| compound | symmetry | case | method | remark | result | expt. |
|---|---|---|---|---|---|---|
| LuBi2O4Br | P4/mmm, No. 123 | - | GGA-PBE | - | calculated least direct gap 1.71 eV | - |
| ordered MoSe1.25S0.75 | Cm, No. 8 | 2D slab, 1 ML | r2SCAN+D3(BJ) | - | cleavage energy 0.4 J/m2 | - |
| ZrWN | P4/nmm, No. 129 | - | PET-MAD-S 1.6 (machine-learned potential) | - | volume 14 Å³/atom | - |
| CuMn2F6 | C2/m, No. 12 | - | r2SCAN+U | - | formation energy -2.5 eV/atom | - |
| Sr3V2O8 | R-3m | neutral O vacancy, O-rich | r²SCAN | - | formation energy 5.4 eV | - |
| ω-titanium | - | - | GGA-PBEsol | without LO-TO splitting | highest zone-center phonon 223 cm-1 | - |
| Sc2OsTl | Fm-3m, No. 225 | - | r²SCAN | - | density 10.52 g/cm³; energy above competing phases 93 meV/atom; cohesive energy 4.87 eV/atom; states at Fermi level 0.52 per eV per atom | - |
| CsO3Br | R3m, No. 160 | - | r²SCAN | - | volume 20 Å³/atom | - |
| ScIrSn4 | I4/mcm, No. 140 | - | r²SCAN | - | formation energy -0.3 eV/atom | - |
| TiTaGe2 | R-3m, No. 166 | - | GGA-PBEsol | - | resistivity at 300 K 50 μΩ cm | - |
| SrBaTi2O6 | P4/mmm | - | LDA | - | calculated band gap 1.7 eV | Ba0.5Sr0.5TiO3 (alloy, Pm-3m): optical gap 3.2 eV (film, spin-coated at 8000 rpm on Si, annealed at 850 C, Tauc plot from reflectance) |
| WC-type tungsten mononitride | - | - | r²SCAN | - | resistivity times mean free path, ρλ (in the basal plane) 5.334 10⁻¹⁶ Ω m²; resistivity times mean free path, ρλ (along c) 5.029 10⁻¹⁶ Ω m² | - |
| KPt2ScS6 | P-31m, No. 162 | - | HSE | - | calculated band gap 2.4 eV | - |
| YI3 | R-3 | - | HSE | - | calculated least direct gap 3.92 eV | - |
| TlOH (thallium hydroxide) | Cmc2_1, No. 36 | - | HSE06+D3 | - | calculated band gap 1.9 eV | - |
| Ca(ClO2)2 (calcium chlorite) | C2, No. 5 | - | DD-r2SCANH | - | excess of the least direct gap over the band gap by DD-r2SCANH 0.15 eV | - |